DFT results

KHg2F6 (C2/m) / r2SCAN+rVV10 / distance to the convex hull: 83 meV atom⁻¹ / crystal binding energy relative to isolated atoms: 2.64 eV/atom / total density of states (TDOS) at EF: 0.29 per eV per atom / unenhanced Sommerfeld coefficient γ: 6.21 mJ/(mol K²) / calculated density: 5.44 g/cm3 / ΔEf with SOC: -1.785 eV/atom